First-principles data

formula	space group	system	theory	remark	result	observed
V₃Ir	Fm3̄m, No. 225	-	r2SCAN	-	density of states within about 0.2 eV of the Fermi level 0.647 states/eV per atom; mean Fermi velocity 2.670 10⁵ m/s; Drude plasma energy (mean over directions) 3.172 eV; resistivity times mean free path, ρλ (mean over directions) 15.55 10⁻¹⁶ Ω m²	-
LaAl₂Sb	P4/mmm, No. 123	cell parameters taken from LaSn₂Sb	MS-B86bl	-	density of states within about 0.2 eV of the Fermi level 0.590 states/eV per atom; mean Fermi velocity 6.837 10⁵ m/s	-
Zr3IrNi2Zn3	P-62m	-	PBEsol	doubtful: the average over energy may be far from the value at the Fermi level itself, and can even change the other way	density of states within about 0.2 eV of the Fermi level 0.710 states/eV per atom	-
Cu (copper)	Fm3̄m, No. 225	-	WC	-	density of states within about 0.2 eV of the Fermi level 0.300 states/eV per atom; mean Fermi velocity 10.85 10⁵ m/s; Drude plasma energy (mean over directions) 9.053 eV; resistivity times mean free path, ρλ (mean over directions) 6.554 10⁻¹⁶ Ω m²	plasma energy 9.3 eV (bulk, Drude parameter)
SrCaCuGa	R3m, No. 160	-	PBEsol	-	density of states within about 0.2 eV of the Fermi level 0.805 states/eV per atom; mean Fermi velocity 3.521 10⁵ m/s; shear modulus (Hill average) 11.02 GPa; Young's modulus (Hill average) 28.66 GPa; elastic constant C11 59.98 GPa; elastic constant C12 21.16 GPa	-
TaW₂S₄Se₂	P3m1, No. 156	-	LDA	-	density of states within about 0.2 eV of the Fermi level 0.324 states/eV per atom	-
SrCa₃Rh	Pm3̄m, No. 221	-	LDA+SOC	-	density of states within about 0.2 eV of the Fermi level 0.863 states/eV per atom	-
NbRu2Pt	P4/mmm	-	r2SCAN	-	density of states within about 0.2 eV of the Fermi level 0.702 states/eV per atom; mean Fermi velocity 4.905 10⁵ m/s	-
V₂Ru₃Ir₃	R3̄m, No. 166	+1.8% [0001]/[112̄0] shear strain	SOGGA	-	density of states within about 0.2 eV of the Fermi level 0.756 states/eV per atom; energy relative to the unstrained cell 2.338 meV/atom; shear stress 3.119 GPa	-
VFeCoGe	F-43m	-	r2SCAN	-	density of states within about 0.2 eV of the Fermi level 0.322 states/eV per atom; mean Fermi velocity 2.443 10⁵ m/s; spin polarisation near the Fermi level 80.45 %; largest spin moment on one atom 1.212 μB	-
BaCdCu	P6̄m2, No. 187	-	r2SCAN+D3(BJ)-ATM	-	density of states within about 0.2 eV of the Fermi level 0.668 states/eV per atom; mean Fermi velocity 5.368 10⁵ m/s; Drude plasma energy (mean over directions) 4.740 eV; Drude plasma energy (in the basal plane) 5.126 eV; Drude plasma energy (along c) 3.854 eV; resistivity times mean free path, ρλ (mean over directions) 14.92 10⁻¹⁶ Ω m²	-
Ta₂WMo₆	C2/m, No. 12	-	r2SCAN	-	density of states within about 0.2 eV of the Fermi level 0.465 states/eV per atom	-
In₂GaAsBi₂	Cm, No. 8	-	TASK	-	density of states within about 0.2 eV of the Fermi level 0.336 states/eV per atom	-
SrCdAgSn₂	I4̄m2, No. 119	-	r2SCAN+D3(BJ)	-	density of states within about 0.2 eV of the Fermi level 0.205 states/eV per atom	-
Au₂AsSe	R3̄m, No. 166	cell parameters taken from Au₂SbSe	MS-B86bl	-	density of states within about 0.2 eV of the Fermi level 0.513 states/eV per atom; mean Fermi velocity 7.573 10⁵ m/s	-
MgZnSiAl₂	I4mm, No. 107	cell parameters taken from MgZnGaAl₂	r2SCAN	-	density of states within about 0.2 eV of the Fermi level 0.382 states/eV per atom	-